Simulation summary

LaCe2Pd4Ge2Si2 (space group Immm) by r2SCAN meta-GGA -> ρλ product along the least favorable axis 52.3 ×10⁻¹⁶ Ω m²
double perovskite Bi2FeCrO6 by r²SCAN+U -> root-mean-square displacement of oxygen along the c axis at 298 K 0.086 Å, 298 K rms displacement ⟨u_⊥c²⟩^(1/2) of oxygen atoms 0.085 Å
In2Hf4N3 (space group P-3m1) by r2SCAN meta-GGA -> ΔEf -1.31 eV/atom
V2O3 (space group Iba2), neutral V vacancy, site 8c at 0.22 0.25 0.03, V-rich by r²SCAN+U -> change in total magnetization 1 μ_B
CaSbS2Br (space group C2/m) by PBEsol+D3(BJ) -> calculated Eg^dir 1.589 eV
CsSbF6 (space group R-3) by r2SCAN meta-GGA (remark: without LO-TO splitting) -> top zone-centre optical mode 636 cm-1
CaInVF6 (space group P312), under uniaxial strain of -0.75% in the [0001] direction by r2SCAN meta-GGA -> volume per atom 17.6 Å³/atom
NbTe2 on Si(110) by r²SCAN with HSE06 band edges (remark: this method failed its lab check) -> n-type Schottky barrier 0.59 eV, p-type Schottky barrier 0.53 eV